DFT results

Formula; Space group; Method; Result
CuRhMgY; #216; r²SCAN; "imaginary dielectric function ε2 (interband only) at 0.5 eV 108; imaginary dielectric function ε2 (interband only) at 0.75 eV 42; imaginary dielectric function ε2 (interband only) at 1 eV 21; imaginary dielectric function ε2 (interband only) at 1.25 eV 12; imaginary dielectric function ε2 (interband only) at 1.5 eV 9.4; imaginary dielectric function ε2 (interband only) at 2 eV 8.8"
Hf2Sb3Te; #8; r²SCAN+rVV10; "imaginary dielectric function ε2 (interband only) at 3 eV 17; imaginary dielectric function ε2 (interband only) at 5 eV 13"
IrRuMgSb; #216; r²SCAN; "imaginary dielectric function ε2 (interband only) at 3 eV 15; imaginary dielectric function ε2 (interband only) at 5 eV 9.6"
Al2Au4MgSr; #166; r²SCAN; "imaginary dielectric function ε2 (interband only) at 0.5 eV 86; imaginary dielectric function ε2 (interband only) at 0.75 eV 64; imaginary dielectric function ε2 (interband only) at 1 eV 39; imaginary dielectric function ε2 (interband only) at 1.25 eV 27; imaginary dielectric function ε2 (interband only) at 1.5 eV 20; imaginary dielectric function ε2 (interband only) at 2 eV 14"
In2Pt4Pd3; #12; r²SCAN; "imaginary dielectric function ε2 (interband only) at 0.5 eV 73; imaginary dielectric function ε2 (interband only) at 0.75 eV 54; imaginary dielectric function ε2 (interband only) at 1 eV 44; imaginary dielectric function ε2 (interband only) at 1.25 eV 37; imaginary dielectric function ε2 (interband only) at 1.5 eV 34; imaginary dielectric function ε2 (interband only) at 2 eV 22"
Ba2Ag6ZnGa; R-3m; r²SCAN; "imaginary dielectric function ε2 (interband only) at 0.5 eV 75; imaginary dielectric function ε2 (interband only) at 0.75 eV 51; imaginary dielectric function ε2 (interband only) at 1 eV 28; imaginary dielectric function ε2 (interband only) at 1.25 eV 22; imaginary dielectric function ε2 (interband only) at 1.5 eV 18; imaginary dielectric function ε2 (interband only) at 2 eV 14"
GaYSi; #194; r²SCAN; "imaginary dielectric function ε2 (interband only) at 0.5 eV 74; imaginary dielectric function ε2 (interband only) at 0.75 eV 48; imaginary dielectric function ε2 (interband only) at 1 eV 36; imaginary dielectric function ε2 (interband only) at 1.25 eV 31; imaginary dielectric function ε2 (interband only) at 1.5 eV 29; imaginary dielectric function ε2 (interband only) at 2 eV 28"
Al7Pt4Mg3; #12; r²SCAN; "imaginary dielectric function ε2 (interband only) at 3 eV 9.1; imaginary dielectric function ε2 (interband only) at 5 eV 5.9"
CoRhP; P4/nmm; r²SCAN; "imaginary dielectric function ε2 (interband only) at 0.5 eV 54; imaginary dielectric function ε2 (interband only) at 0.75 eV 37; imaginary dielectric function ε2 (interband only) at 1 eV 20; imaginary dielectric function ε2 (interband only) at 1.25 eV 12; imaginary dielectric function ε2 (interband only) at 1.5 eV 13; imaginary dielectric function ε2 (interband only) at 2 eV 18"
Y4Te7; #111; r²SCAN+rVV10; "imaginary dielectric function ε2 (interband only) at 0.5 eV 7.7; imaginary dielectric function ε2 (interband only) at 0.75 eV 2.0; imaginary dielectric function ε2 (interband only) at 1 eV 1.1; imaginary dielectric function ε2 (interband only) at 1.25 eV 1.2; imaginary dielectric function ε2 (interband only) at 1.5 eV 1.5; imaginary dielectric function ε2 (interband only) at 2 eV 2.8"
Cu2AsTeSe2; #36; r²SCAN; "imaginary dielectric function ε2 (interband only) at 0.5 eV 21; imaginary dielectric function ε2 (interband only) at 0.75 eV 9.5; imaginary dielectric function ε2 (interband only) at 1 eV 8.5; imaginary dielectric function ε2 (interband only) at 1.25 eV 6.7; imaginary dielectric function ε2 (interband only) at 1.5 eV 7.1; imaginary dielectric function ε2 (interband only) at 2 eV 9.2"
BiSc4PTe2; #10; r²SCAN; "imaginary dielectric function ε2 (interband only) at 3 eV 11; imaginary dielectric function ε2 (interband only) at 5 eV 8.8"
Sc6GaSn2; P-62m; r²SCAN; "imaginary dielectric function ε2 (interband only) at 0.5 eV 29; imaginary dielectric function ε2 (interband only) at 0.75 eV 17; imaginary dielectric function ε2 (interband only) at 1 eV 12; imaginary dielectric function ε2 (interband only) at 1.25 eV 14; imaginary dielectric function ε2 (interband only) at 1.5 eV 24; imaginary dielectric function ε2 (interband only) at 2 eV 21"
Al2Ga3La3; #63; r²SCAN; "imaginary dielectric function ε2 (interband only) at 3 eV 13; imaginary dielectric function ε2 (interband only) at 5 eV 8.8"
Sn2PtBa; #63; r²SCAN; "imaginary dielectric function ε2 (interband only) at 0.5 eV 29; imaginary dielectric function ε2 (interband only) at 0.75 eV 28; imaginary dielectric function ε2 (interband only) at 1 eV 18; imaginary dielectric function ε2 (interband only) at 1.25 eV 13; imaginary dielectric function ε2 (interband only) at 1.5 eV 12; imaginary dielectric function ε2 (interband only) at 2 eV 13"
AuAgLa; #51; r²SCAN; "imaginary dielectric function ε2 (interband only) at 3 eV 5.0; imaginary dielectric function ε2 (interband only) at 5 eV 6.2"
SnLa2Ca; #123; r²SCAN; "imaginary dielectric function ε2 (interband only) at 3 eV 11; imaginary dielectric function ε2 (interband only) at 5 eV 7.6"
Ga7MgLa2; #115; r²SCAN; "imaginary dielectric function ε2 (interband only) at 0.5 eV 83; imaginary dielectric function ε2 (interband only) at 0.75 eV 50; imaginary dielectric function ε2 (interband only) at 1 eV 37; imaginary dielectric function ε2 (interband only) at 1.25 eV 34; imaginary dielectric function ε2 (interband only) at 1.5 eV 30; imaginary dielectric function ε2 (interband only) at 2 eV 28"
Ta2W5Mo5; C2/m; r²SCAN; "imaginary dielectric function ε2 (interband only) at 3 eV 24; imaginary dielectric function ε2 (interband only) at 5 eV 22"
In2Ni8P; #123; r²SCAN; "imaginary dielectric function ε2 (interband only) at 3 eV 9.6; imaginary dielectric function ε2 (interband only) at 5 eV 6.9"
Pt9ZrSc2; #123; r²SCAN; "imaginary dielectric function ε2 (interband only) at 3 eV 31; imaginary dielectric function ε2 (interband only) at 5 eV 9.1"
Cu2PtMg4; #166; r²SCAN; "imaginary dielectric function ε2 (interband only) at 3 eV 7.0; imaginary dielectric function ε2 (interband only) at 5 eV 4.2"
Mg3Zn7Al2; R-3m; r²SCAN; "imaginary dielectric function ε2 (interband only) at 3 eV 13; imaginary dielectric function ε2 (interband only) at 5 eV 1.9"
AlPd4Sc2Y; #166; r²SCAN; "imaginary dielectric function ε2 (interband only) at 0.5 eV 124; imaginary dielectric function ε2 (interband only) at 0.75 eV 58; imaginary dielectric function ε2 (interband only) at 1 eV 33; imaginary dielectric function ε2 (interband only) at 1.25 eV 18; imaginary dielectric function ε2 (interband only) at 1.5 eV 17; imaginary dielectric function ε2 (interband only) at 2 eV 9.8"
Mo4Ir5Zn; P4/mmm; r²SCAN; "imaginary dielectric function ε2 (interband only) at 3 eV 26; imaginary dielectric function ε2 (interband only) at 5 eV 12"
Ir5La7; #12; r²SCAN; "imaginary dielectric function ε2 (interband only) at 0.5 eV 54; imaginary dielectric function ε2 (interband only) at 0.75 eV 36; imaginary dielectric function ε2 (interband only) at 1 eV 26; imaginary dielectric function ε2 (interband only) at 1.25 eV 20; imaginary dielectric function ε2 (interband only) at 1.5 eV 14; imaginary dielectric function ε2 (interband only) at 2 eV 20"
LaMgInBi3; P21/m; r²SCAN+rVV10; "imaginary dielectric function ε2 (interband only) at 0.5 eV 29; imaginary dielectric function ε2 (interband only) at 0.75 eV 16; imaginary dielectric function ε2 (interband only) at 1 eV 13; imaginary dielectric function ε2 (interband only) at 1.25 eV 14; imaginary dielectric function ε2 (interband only) at 1.5 eV 18; imaginary dielectric function ε2 (interband only) at 2 eV 23"
Ag2Al; P21/m; r²SCAN; "imaginary dielectric function ε2 (interband only) at 3 eV 12; imaginary dielectric function ε2 (interband only) at 5 eV 3.2"
AuIrMg2; #123; r²SCAN; "imaginary dielectric function ε2 (interband only) at 3 eV 14; imaginary dielectric function ε2 (interband only) at 5 eV 4.0"
AlNbZr; #139; r²SCAN; "imaginary dielectric function ε2 (interband only) at 3 eV 17; imaginary dielectric function ε2 (interband only) at 5 eV 8.6"
Al2InPd8; #12; r²SCAN; "imaginary dielectric function ε2 (interband only) at 0.5 eV 61; imaginary dielectric function ε2 (interband only) at 0.75 eV 37; imaginary dielectric function ε2 (interband only) at 1 eV 26; imaginary dielectric function ε2 (interband only) at 1.25 eV 25; imaginary dielectric function ε2 (interband only) at 1.5 eV 20; imaginary dielectric function ε2 (interband only) at 2 eV 15"
ZrHf4Sc4; #12; r²SCAN; "imaginary dielectric function ε2 (interband only) at 0.5 eV 49; imaginary dielectric function ε2 (interband only) at 0.75 eV 48; imaginary dielectric function ε2 (interband only) at 1 eV 42; imaginary dielectric function ε2 (interband only) at 1.25 eV 32; imaginary dielectric function ε2 (interband only) at 1.5 eV 25; imaginary dielectric function ε2 (interband only) at 2 eV 22"